{"compound": "Hf3Te2", "space_group": "I4/mmm", "method": "r2SCAN+rVV10", "layer exfoliation energy [meV Å⁻²]": 28.0, "E_exfoliation [meV atom⁻¹]": 76, "monolayer DOS at E_F [per eV per atom]": 0.36, "monolayer work function [eV]": 4.08, "layer thickness between outermost atomic planes [angstrom]": 6.05}
{"compound": "GeAsS", "space_group": "Pnna", "method": "r2SCAN+rVV10", "layer exfoliation energy [meV Å⁻²]": 17.1, "E_exfoliation [meV atom⁻¹]": 71, "ionization potential (IP) of the isolated layer [eV]": 6.27, "monolayer electron affinity χ [eV]": 3.65}
{"compound": "GaSbS3", "space_group": "Pnma", "method": "r2SCAN+rVV10", "layer exfoliation energy [meV Å⁻²]": 22.2, "E_exfoliation [meV atom⁻¹]": 78, "ionization potential (IP) of the isolated layer [eV]": 5.77}
{"compound": "SrAu2Te2", "space_group": "P-3m1", "method": "r2SCAN+rVV10", "layer exfoliation energy [meV Å⁻²]": 21.2, "E_exfoliation [meV atom⁻¹]": 80, "exfoliation energy from a more stable stacking [meV Å⁻²]": 24.9, "monolayer work function [eV]": 4.71, "layer thickness between outermost atomic planes [angstrom]": 4.56}
{"compound": "Tl2S", "space_group": "P63/mmc", "method": "r2SCAN+rVV10", "layer exfoliation energy [meV Å⁻²]": 19.0, "exfoliation energy without dispersion correction [meV Å⁻²]": 6.6}
{"compound": "Ra(NH3)2(BH4)2", "space_group": "Pnc2", "method": "r2SCAN+rVV10", "layer exfoliation energy [meV Å⁻²]": 15.1, "E_exfoliation [meV atom⁻¹]": 23, "exfoliation energy E_exf with the layer frozen at its bulk geometry [meV Å⁻²]": 18.6}
{"compound": "MnIrO6", "space_group": "C2", "method": "r2SCAN+rVV10", "layer exfoliation energy [meV Å⁻²]": 19.0, "E_exfoliation [meV atom⁻¹]": 52, "exfoliation energy from a more stable stacking [meV Å⁻²]": 20.4}
{"compound": "Co3Si4O10(OH)2", "space_group": "P-1", "method": "r2SCAN+U+rVV10", "layer exfoliation energy [meV Å⁻²]": 15.8, "exfoliation energy without dispersion correction [meV Å⁻²]": 2.6}
{"compound": "zinc perrhenate", "space_group": "P-3m1", "method": "rev-vdW-DF2", "layer exfoliation energy [meV Å⁻²]": 20.5, "IP of the freestanding monolayer [eV]": 8.98, "2D magnetization M_2D of a freestanding layer [μB per nm²]": 0, "calculated minimum vertical gap of the isolated monolayer minus its band gap [eV]": 0.02, "calculated band gap shift of the free-standing single layer relative to the bulk [eV]": 0.18}
{"compound": "PdTeSe", "space_group": "P3m1", "method": "r2SCAN+rVV10", "layer exfoliation energy [meV Å⁻²]": 40.7}